- Mo3Rh2Pt2 in #2: r²SCAN volume of the conventional unit cell (7 atoms) 104.0 Å³
- Au2ZrAl in #123: HISS volume of the conventional unit cell (Z = 1) 70.59 Å³
- Ca3WO6 in #12: HSE06 volume of the conventional unit cell (Z = 2) 261.9 Å³
- BaZrS4 in #15: SevenNet-l3i5 (machine-learned potential) volume of the conventional unit cell 748.1 Å³, number of atoms in the cell 24, volume per atom 31.17 Å³
- TiTaGe2 in #166: PBEsol volume of the conventional unit cell (hexagonal axes) 205.7 Å³, number of atoms in the cell 12
- YTe in P-6m2: MACE-MPA-0 (machine-learned potential) volume of the conventional unit cell 58.67 Å³, number of atoms in the cell 2, volume per atom 29.34 Å³
- CuHg2AlTe4 in #31: PET-OMat-S (machine-learned potential) volume of the conventional unit cell 513.6 Å³, number of atoms in the cell 16
- Rb2Ge2O5 in #9: r²SCAN+rVV10 volume of the conventional unit cell 1329 Å³, number of atoms in the cell 72, volume per atom 18.46 Å³